First-principles data

Task: estimate the r2SCAN+SOC result for titanium dioxide [P4₂/nmc, tetragonal].
Answer: cell volume V (Z = 2) 59.02 Å³

Task: estimate the r2SCAN meta-GGA result for NiSiTe [Pca2₁, orthorhombic].
Answer: cell volume (12 atoms) 212.0 Å³

Q: What does r2SCAN meta-GGA give for ScZnSe₂ [P4/mmm, tetragonal]?
A: The unit cell volume is 81.04 Å³, the number of formula units Z is 1 and the volume per atom is 20.26 Å³.

Task: estimate the rev-vdW-DF2 result for ordered W₀.₅Mo₀.₅Se₂ [P6̄m2, hexagonal].
Answer: unit-cell volume 123.4 Å³ and number of atoms in the cell 6

Q: What does DFT (PBE) give for InAlO₃ [R3̄c, rhombohedral]?
A: The conventional cell volume (hexagonal axes, Z = 6) is 308.4 Å³.

Q: What does HSE06 hybrid DFT give for Mo₄CrNb₃ [P4/mmm, tetragonal]?
A: The unit-cell volume (Z = 1) is 125.8 Å³.

Q: What does PET-OMAD-S+D3(BJ) (machine-learned potential) give for ordered Hg₀.₅Mg₀.₅Se [Pmc2₁, orthorhombic]?
A: The cell volume is 211.9 Å³ and the number of atoms in the cell is 8.

Task: estimate the DFT (PBEsol) result for IrLaSi₃ [I4mm, tetragonal].
Answer: unit cell volume (10 atoms) 177.7 Å³